| Crystal | Space group | Theory | Lightness (L*) | Colour parameter a* | CIE 1976 b* coordinate | C*ab |
|---|---|---|---|---|---|---|
| tetragonal Rh2FeAl | P4/mmm | r2SCAN | 76 | 0.00 | -3 | 3 |
| monoclinic Ag5AsSe6 | C2/m | r2SCAN | 64 | 0.00 | -9 | 9 |
| orthorhombic ZrPdAl | Cmcm | r2SCAN | 76 | 2 | 3 | 4 |
| rhombohedral Sr4MgIn2 | R-3m | r2SCAN | 77 | -3 | -6 | 6 |